Simulation summary

r²SCAN+rVV10 predicts that In4Ga (I4/m) has a shear modulus of 4 GPa and a Young's modulus of 13 GPa. r2SCAN gives Ca1 Cu1 O7 V2 (P2/c) a shear modulus of 29.8 GPa, a Young's modulus of 79.7 GPa, a Poisson ratio of 0.34, a density of 3.49 g/cm³, a hydrostatic bulk modulus of 76.6 GPa and a universal anisotropy index of 2.1. r2SCAN predicts that TaNbNi (Fmmm) has a shear modulus of 80.7 GPa, a Young's modulus of 215 GPa, a Poisson ratio of 0.33, a density of 11.9 g/cm³, a hydrostatic bulk modulus of 218 GPa and a universal anisotropy index of 0.24. r2SCAN gives PrRh2Ge2 (I4/mmm) a shear modulus of 71.5 GPa, a Young's modulus of 181 GPa, a Poisson ratio of 0.27, a density of 8.94 g/cm³, a hydrostatic bulk modulus of 130 GPa and a universal anisotropy index of 0.34.